RbCl(100)/In2O3(100) heterojunction
functional: r²SCAN+rVV10 with HSE06 band edges
barrier height for holes going from the film to the substrate: -0.49 eV
barrier height for electrons going from the substrate to the film: 3.20 eV